DFT results

With r2SCAN meta-GGA, we obtain for orthorhombic lithium orthogermanate (Cmcm, orthorhombic) an ε∞ of 2.80, an ionic part of the relative permittivity of 4.01, a refractive index n of 1.67, a birefringence magnitude of 0.036, a normal-incidence reflectance below the band gap of 0.064 and an electronic polarizability of 7.66 Å³ per formula unit.
Calculations on PrAlO3 (Pm-3m) with r2SCAN meta-GGA yield an ε∞ of 4.41, a refractive index n of 2.10, a birefringence magnitude of 0.000, a normal-incidence reflectance below the band gap of 0.126 and an electronic polarizability of 6.77 Å³ per formula unit.